| compound | symmetry | system | functional | result |
|---|---|---|---|---|
| Rb4PdBr2 | P4/mmm | - | r2SCAN+rVV10 | ΔH<sub>f</sub> -0.89 eV/atom |
| 10^20.05 cm⁻³ Be-doped BP from growth at 1100 °C and anion share 0.5 | - | - | r2SCAN | log₁₀(p/cm⁻³) 20.05; acceptor transition level relative to the VBM 0.0727 eV; log₁₀ solid solubility (cm⁻³) 19.13; dopant supersaturation 0.500 eV |
| orthorhombic CrAsO<sub>3</sub> (chromic arsenite) | Pnma | - | r2SCAN+rVV10 | crystal density 5.58 g/cm³; energy relative to competing phases 130 meV per atom; cohesive energy E<sub>c</sub> 4.84 eV/atom |
| 2H-LiNbS2 | P63/mmc | at 12 GPa | GGA-PBEsol | electron effective mass 0.46 mₑ |
| tetragonal YMoSi (yttrium molybdenum silicide) | P4/nmm | - | SevenNet-0 (machine-learned potential) | ΔH<sub>f</sub> -0.61 eV/atom |
| LiPt6B | R-3 | - | r2SCAN meta-GGA | magnetization M 0.00 μB/atom |
| tetragonal ordered Hf<sub>0.5</sub>Zr<sub>0.5</sub>N | P4/mmm | - | GGA-PBEsol | lowest optical phonon frequency at Γ (imaginary shown as negative) 176.7 cm-1; ρ<sub>ab</sub> (phonon-limited, 300 K) 11.20 μΩ cm; ρ<sub>ph</sub>(300 K) along c 10.97 μΩ cm; EPC constant λ 0.696; 300 K electron mean free path 6.094 nm |
| KNaBe2P2 | P-3m1 | temperature: 300 | Boltzmann equation in PET-MAD, on a structure that the potential relaxed and DFT didn't | direction-averaged lattice thermal conductivity at room temperature from the phonon BTE with a machine-learning interatomic potential 14.47 W/(m·K); maximum directional lattice thermal conductivity κ<sub>lat</sub> at room temperature (BTE with MLIP force constants) 19.77 W/(m·K); κ<sub>L</sub> along the lowest-κ direction at room temperature (MLIP, BTE) 3.89 W/(m·K); κ<sub>L</sub>,max/κ<sub>L</sub>,min at room temperature (MLIP, BTE) 5.08; isotopically pure mean κ<sub>L</sub> at room temperature (MLIP, BTE) 14.60 W/(m·K); average fractional linewidth Γ/ω at room temperature from the phonon BTE with an ML potential 0.8 % |
| orthorhombic Sn<sub>2</sub>OF<sub>2</sub> | Amm2 | - | r2SCAN+rVV10 | ΔH<sub>f</sub> -1.92 eV/atom |
| hexagonal Ca<sub>2</sub>AgZn<sub>2</sub>P<sub>3</sub> (calcium silver zinc phosphide) | P6<sub>3</sub>/mmc | - | HSE06 hybrid DFT | calculated minimum direct energy gap 0.31 eV |
| tetragonal Mg<sub>6</sub>GeN<sub>2</sub>Se | P4/mmm | - | HSE06 hybrid DFT | calculated minimum direct energy gap 0.55 eV; crystal density 3.57 g/cm³; energy relative to competing phases 25 meV per atom |
| CrReO6 | P1 | - | r2SCAN meta-GGA | magnetization M 0.00 μB/atom |